Calculations on CuS2C2O6H6 (space group P-1) with PBE0 yield a computed VBM–CBM gap of 4.30 eV.

Calculations on triclinic RbMnThS4 (space group P-1, #2) with HSE yield a computed VBM–CBM gap of 1.17 eV.

With r²SCAN, we obtain for an atomically thin sheet of trigonal NiSe2 (space group P-3m1, #164) (number of layers: 3) a computed VBM–CBM gap of 0.00 eV.

Calculations on tetragonal Sc4CSn2 (space group I4/mmm, #139) with r²SCAN yield a computed VBM–CBM gap of 0.00 eV.

With PBE0, we obtain for triclinic C4H6N2O4 (space group P-1, #2) (under 2 GPa pressure) a computed VBM–CBM gap of 5.33 eV.

Calculations on hexagonal Zr3NiAu2Zn3 (space group P-62m, #189) with r²SCAN yield a computed VBM–CBM gap of 0.00 eV.

With r²SCAN, we obtain for Y2TiPt4Ge3 (space group P-4m2) a computed VBM–CBM gap of 0.00 eV.

Calculations on trigonal ZrS2 (space group P-3m1, #164) with G0W0 with spin-orbit coupling yield a computed VBM–CBM gap of 1.75 eV. Experimentally, ZrS2 (P-3m1) has a band gap of 1.68 eV (C6, indirect).

With HSE, we obtain for Ag4SCl2 (space group P21/m) a computed VBM–CBM gap of 1.62 eV.

Calculations on LiBiF4 (space group I41/a) with HSE yield a computed VBM–CBM gap of 6.27 eV.

Calculations on Cd3InAlO6 (space group R3m) with r²SCAN yield a computed VBM–CBM gap of 0.52 eV.

Calculations on CaMnAs (space group P4/nmm) with HSE06+D3(BJ) yield a computed VBM–CBM gap of 0.00 eV.

Calculations on orthorhombic Sc6Ag5Sn (space group Immm, #71) with r²SCAN yield a computed VBM–CBM gap of 0.00 eV.

Calculations on monoclinic CaPd3Al (space group Cm, #8) with r²SCAN yield a computed VBM–CBM gap of 0.00 eV.

With TPSSh, we obtain for Ca6SnO8 (space group Fm-3m) (at 4.5 GPa) a computed VBM–CBM gap of 4.61 eV.

Calculations on trigonal TlSbTeO6 (space group P312, #149) with HISS yield a computed VBM–CBM gap of 3.48 eV.

With HSE, we obtain for KUAu2Sb2 (space group P-3m1) a computed VBM–CBM gap of 0.00 eV.

With mTASK, we obtain for BAl2PSb2 (space group Imm2) a computed VBM–CBM gap of 0.00 eV.

Calculations on CdGa4Sb4S (space group Cm) with HSE yield a computed VBM–CBM gap of 0.71 eV.

With HSE, we obtain for TlAg2RhCl8 (space group P2/m) a computed VBM–CBM gap of 1.30 eV.

Calculations on orthorhombic Y2MnC4 (space group Ibam, #72) with r²SCAN yield a computed VBM–CBM gap of 0.00 eV.

With GGA-PBEsol, we obtain for the (11-20) surface of trigonal Zr2TaC2N (space group P3m1, #156) (6.5 Å thick film) a computed VBM–CBM gap of 0.00 eV.

With GW (G₀W₀@r2SCAN), we obtain for AgZn2F5 (space group Cmcm) a computed VBM–CBM gap of 4.90 eV.

With r²SCAN, we obtain for cubic Co3NiAl4 (space group Im-3m, #229) a computed VBM–CBM gap of 0.00 eV.

With r²SCAN, we obtain for tetragonal LuB4 (space group P4/mbm, #127) a computed VBM–CBM gap of 0.00 eV.

Calculations on orthorhombic CsRbP3 (space group Fmmm, #69) with HSE yield a computed VBM–CBM gap of 1.33 eV.

With HSE, we obtain for triclinic GaAlTeSSe (space group P1, #1) a computed VBM–CBM gap of 1.69 eV.

With HSE, we obtain for tetragonal ScNb2Al4 (space group I4/mmm, #139) a computed VBM–CBM gap of 0.00 eV.

Calculations on tetragonal Ba2RuPbS6 (space group P4/mmm, #123) (under 3 GPa pressure) with HSE yield a computed VBM–CBM gap of 0.00 eV.

With HSE, we obtain for trigonal V5Te8 (space group P-3m1, #164) a computed VBM–CBM gap of 0.00 eV.

Calculations on CdP2 (space group P-3m1) with HSE yield a computed VBM–CBM gap of 0.00 eV. As measured, CdP2 (phase not stated) has a band gap of 1.93 eV (approximate).

With SCAN0, we obtain for SnCdSe2 (space group R3m) a computed VBM–CBM gap of 1.65 eV.